Crystal & Space group & Functional & Result \\
\hline
B1 YSb & - & r2SCAN0 & orientation-averaged shear modulus G 44.8 GPa; Young's modulus of a randomly oriented polycrystal 110 GPa; ν (polycrystalline) 0.225; elastic modulus C$_{11}$ 158 GPa; elastic modulus C$_{12}$ 20.8 GPa; elastic modulus C$_{13}$ 20.8 GPa \\
C$_{13}$H$_{14}$N$_2$O$_6$S & P-1, #2 & r2SCAN+rVV10 & valence-band separation E$_{v1}$ − E$_{v2}$ 0.04 eV \\